Formula & Symmetry & Method & Volume of the conventional unit cell [Å³] & Number of atoms in the cell & Volume per atom [Å³] \\
\hline
Pb2TiZrO6 & I4mm & GGA-PBE & 284.2 & 20 & 14.21 \\